According to r2SCAN, molybdenum aluminum germanide (Mo3AlGe5) (C2) has a net moment per formula unit of 0.00 μB. According to r2SCAN+U, europium chromium fluoride (EuCrF5) (P2_1/c) has a total spin moment of 10.00 μB per formula unit. At the LDA level, cerium ruthenium aluminum oxide (Ce2RuAlO6) (P4/mmm) (remark: another spin order may be lower) shows a total moment μ_tot of 1.27 μB per formula unit. At the r2SCAN level, Cu3 Ga2 O12 Rh2 Y1 (Pn-3) shows a magnetic moment of 0.00 μB/formula unit. At the PBE level, Li5SiN3 (C2/m) shows a magnetic moment per formula unit of 0.00 μB. According to r2SCAN+rVV10, Na2PdC2 (P-3m1) has a net magnetic moment of 0.00 μB per formula unit. At the r2SCAN+U level, Ba2 Cu1 La4 O10 Pt1 (Cmmm) (remark: the magnetic order is undecided) shows a magnetic moment per formula unit of 1.00 μB. According to r2SCAN+U, pre-perovskite PbTiO3 has a total spin moment per formula unit of 0.00 μB. According to r2SCAN, hafnium niobium boride (HfNbB4) (Immm) has a magnetic moment per formula unit of 0.00 μB. According to r2SCAN, platinum tin germanide (PtSnGe) (F-43m) has a magnetic moment per formula unit of 0.00 μB. According to r2SCAN-L, Mn3Ir (Pm-3n) (remark: not the ground state) has a magnetic moment of 5.87 μB/formula unit. According to HSE06, K1 O12 Ta2 Te2 Tl1 (Imm2) has a magnetic moment per formula unit of 0.00 μB. At the HSEsol level, potassium thallium bismuth fluoride (KTlBiF6) (Pmmm) shows a magnetic moment per formula unit of 0.00 μB. At the r2SCAN level, Pd4PtCu (P2/m) shows a total magnetic moment of 1.00 μB per formula unit. At the PBEsol level, Bi2 I1 Nd1 O4 (P4/mmm) (remark: other calculations of this phase find no net moment) shows a net moment of 2.96 μB/formula unit. According to LDA, NiPt2Ag5 intermetallic (Cmmm) has a magnetic moment of 0.00 μB per formula unit.